tetragonal KCu2Se2 (#139) / r²SCAN+rVV10 / net moment 0.00 μB/formula unit
rhombohedral Cr2TiTa2C5 (#160) / DFT (r2SCAN) (remark: another spin order may be lower) / net moment 4.60 μB/formula unit
rhombohedral CuAlF6 (#148) / DFT (PBEsol) / net moment 2.0 μB/formula unit
orthorhombic chromium(II) chloride (CrCl2) (#58) / PBE0 (remark: in its own antiferromagnetic order) / net moment 0.00 μB/formula unit
tetragonal Mn6SiSnC2 (#123) / LDA (VWN) (remark: another spin order may be lower) / net moment 5.50 μB/formula unit
trigonal ZrNi2P2 (#164) / DFT (r2SCAN) (remark: the magnetic order is undecided) / net moment 0.31 μB/formula unit
tetragonal KEuCr4As4 (#123) / PBE+U (remark: another spin order may be lower) / net moment 2.81 μB/formula unit
monoclinic Ir2Co4Pt (#5) / vdW-DF2 (remark: another spin order may be lower) / net moment 4.98 μB/formula unit
ZrNbMn2 (P4/mmm) / optPBE-vdW / net moment 0.29 μB/formula unit
V2GeC (P63/mmc) / AM05 / net moment 0.00 μB/formula unit
monoclinic AlNCl4 (#12) / rev-vdW-DF2 / net moment 0.00 μB/formula unit
hexagonal TiMoN2 (#187) / DFT (PBEsol) / net moment 0.17 μB/formula unit
orthorhombic Zn3Zr2O7 (#36) / DFT (r2SCAN) / net moment 0.00 μB/formula unit
B1 hafnium nitride / DFT (r2SCAN) / net moment 0.00 μB/formula unit
tetragonal Li3Zr2TiRh3Sn2Ge (#119) / r²SCAN+rVV10 / net moment 0.00 μB/formula unit
orthorhombic LiMgF3 (#62) / DFT (r2SCAN) / net moment 0.00 μB/formula unit